Calculated properties

Within DFT-r2SCAN, Au3 Ca6 Zn1 [P2₁/m, #11] is found to have a conventional cell volume (Z = 2) of 582.2 Å³ and a volume per atom of 29.11 Å³. cubic Laves phase ZrCo₂ was studied in r2SCAN+rVV10, where its conventional cell volume (24 atoms) equals 331.7 Å³ and its volume per atom equals 13.82 Å³. Mg2 Sb1 Te2 [P6₃/mmc, #194] was studied in PBE+D3(BJ), where its conventional cell volume (Z = 2) equals 271.8 Å³ and its volume per atom equals 27.18 Å³. GaAsS4 [I-4] was studied in PET-OMat-S (machine-learned potential), where its conventional cell volume equals 308.5 Å³ and its number of formula units Z equals 2. Within DFT-r2SCAN, Ir2 P2 Tm1 [P4/nmm, #129] is found to have a conventional cell volume of 157.9 Å³ and a number of formula units Z of 2. Nb1 P2 [C2/m, #12] was studied in HISS, where its conventional cell volume equals 187.3 Å³ and its number of formula units Z equals 4. Sc2 Se1 Te2 [Cc, #9] was studied in DFT-r2SCAN, where its conventional cell volume (Z = 4) equals 567.7 Å³ and its volume per atom equals 28.39 Å³. Ge1 Ni1 Pt1 Si1 [Pm, #6] was studied in DFT-PBE, where its conventional cell volume equals 116.5 Å³ and its number of atoms in the cell equals 8. Within DFT-r2SCAN, cubic PbVO₃ is found to have a conventional cell volume (Z = 1) of 58.33 Å³. Sc4ZrNi5 [P4/mmm] was studied in SG4, where its conventional cell volume equals 155.0 Å³ and its number of atoms in the cell equals 10. Al6 Mg1 P8 Si1 [Pm, #6] was studied in DFT-r2SCAN, where its conventional cell volume (Z = 1) equals 330.7 Å³ and its volume per atom equals 20.67 Å³. Ca2 La1 Zn1 [C2/m, #12] was studied in r2SCAN+rVV10, where its conventional cell volume (16 atoms) equals 528.8 Å³. Within DFT-PBE, H2 Li2 O1 Te1 [Pm, #6] is found to have a conventional cell volume (6 atoms) of 83.34 Å³ and a volume per atom of 13.89 Å³. InGaAl2P4 [P-42m] was studied in DFT-PBEsol, where its conventional cell volume equals 172.0 Å³ and its number of formula units Z equals 1. Fe1 Mo3 [Fm3̄m, #225] was studied in SevenNet-0 (machine-learned potential), where its conventional cell volume (Z = 4) equals 240.3 Å³. Bi2 Eu1 In2 [P3̄m1, #164] was studied in DFT-PBEsol, where its conventional cell volume equals 158.7 Å³ and its number of atoms in the cell equals 5. Within PET-OMat-S (machine-learned potential), CdInBiTe [R3m] is found to have a conventional cell volume (hexagonal axes, Z = 3) of 462.7 Å³. Within r2SCAN+rVV10, KB3O5 [Cm] is found to have a conventional cell volume (36 atoms) of 495.7 Å³. Within PET-OMAD-S (machine-learned potential), Al1 C4 Si1 Ta6 [P6̄m2, #187] is found to have a conventional cell volume (Z = 1) of 154.2 Å³. NaScGe₂O₆ pyroxene was studied in DFT-PBEsol, where its conventional cell volume (40 atoms) equals 497.8 Å³. Within DFT-PBEsol, Mg2OsH6 [Fm-3m] is found to have a conventional cell volume of 289.2 Å³, a number of formula units Z of 4 and a volume per atom of 8.033 Å³. InAl4GaTe3Se3 [Cm] was studied in r2SCAN+D3(BJ), where its conventional cell volume (24 atoms) equals 700.6 Å³. Within vdW-DF-C09, Bi2 Se2 Te1 [Immm, #71] (remark: doubtful: it relaxed to a cell whose proportions differ from the given one's by over 8%) is found to have a conventional cell volume of 328.7 Å³ and a number of formula units Z of 2. YScC [P2/m] was studied in HISS+SOC, where its conventional cell volume (Z = 2) equals 121.8 Å³ and its volume per atom equals 20.29 Å³.